First-principles data

orthorhombic MnVO2F2 [Ama2, No. 40] by r²SCAN (remark: another spin order may be lower) → total magnetic moment 6.0 μB/formula unit
rhombohedral LiGeI3 [R-3, No. 148] by optB86b-vdW → total spin moment per formula unit 0.00 μB
monoclinic Bi2Mg10Te7 [C2, No. 5] by r2SCAN+rVV10 → net moment 0.00 μB/formula unit
tetragonal NpCuPO [P4/nmm, No. 129] by BLYP (remark: other calculations of this phase find no net moment) → total magnetic moment 3.04 μB per formula unit
monoclinic Th2C2Se [C2/c, No. 15] by r²SCAN → magnetic moment 0.00 μB/formula unit
orthorhombic Ni5Sn [Cmmm, No. 65] by LDA → net moment 0.63 μB/formula unit
monoclinic EuRu(PO4)2 [C2/m, No. 12] by r²SCAN → total magnetic moment 0.00 μB per formula unit
HgRu(SO4)2 [P-1] by r²SCAN → total magnetic moment 0.00 μB per formula unit
trigonal La2YO3 [P-3m1, No. 164] by r²SCAN → net magnetic moment 0.00 μB/formula unit
cubic plutonium dodecaboride (PuB12) [Fm-3m, No. 225] by LDA (remark: other calculations of this phase find no net moment) → net magnetic moment 4.11 μB per formula unit
uvarovite (Ca3Cr2Si3O12) by RPBE (remark: in its own antiferromagnetic order) → magnetic moment 0.00 μB/formula unit
MnGa4 [Im-3m] by LDA+SOC → total spin moment 0.00 μB per formula unit
tetragonal Cd4Te2SeS [I-4, No. 82] by r2SCAN+rVV10 → total magnetic moment per formula unit 0.00 μB
orthorhombic BaCo2CO [Fmmm, No. 69] by RPBE → total magnetic moment 0.03 μB per formula unit
rhombohedral copper disulfide (CuS2) [R-3m, No. 166] by r²SCAN → magnetic moment 0.00 μB per formula unit
trigonal HfZr3N4 [P-3m1, No. 164] by r²SCAN → total magnetic moment per formula unit 0.00 μB